formula & symmetry & theory & result \\
\hline
Br6 Cs2 Mg1 Sr1 & Fm$\bar{3}$m, #225 & CAM-B3LYP & volume of the conventional unit cell (Z = 4) 1476 Å³; volume per atom 36.89 Å³ \\
Cu2 O4 S1 & Fddd, #70 & r2SCAN+rVV10 & volume of the conventional unit cell 679.3 Å³; number of formula units Z 8 \\
Al4 Cu4 In1 Sc4 Sn3 & Immm, #71 & GGA-PBEsol & volume of the conventional unit cell (Z = 2) 556.8 Å³ \\
Cl5 K1 Na4 & R$\bar{3}$m, #166 & r2SCAN+rVV10 & volume of the conventional unit cell (hexagonal axes) 694.2 Å³; number of atoms in the cell 30 \\
Bi1 Cl5 La2 Na2 & I4/mmm, #139 & r2SCAN+D3(BJ) & volume of the conventional unit cell (20 atoms) 687.8 Å³ \\
Sr3Ca6Mg & P21/m & r²SCAN & volume of the conventional unit cell 892.8 Å³; number of atoms in the cell 20 \\
As1 K1 O5 Tc1 & C2/c, #15 & HSE06 & volume of the conventional unit cell 425.6 Å³; number of formula units Z 4 \\
Al2 Ba1 Si2 & I4/mmm, #139 & GGA-PBEsol & volume of the conventional unit cell 213.0 Å³; number of formula units Z 2 \\
Cs3 Pd6 Se8 & Amm2, #38 & GGA-PBEsol & volume of the conventional unit cell (34 atoms) 1006 Å³; volume per atom 29.59 Å³ \\
F1 Mg1 S1 & C2/m, #12 & GGA-PBEsol & volume of the conventional unit cell (12 atoms) 201.8 Å³ \\
Ag1 As1 Na2 & Cmme, #67 & r2SCAN+rVV10 & volume of the conventional unit cell 366.2 Å³; number of atoms in the cell 16 \\
InAlSb2 & P3m1 & PET-OMat-S (machine-learned potential) & volume of the conventional unit cell 133.1 Å³; number of formula units Z 1 \\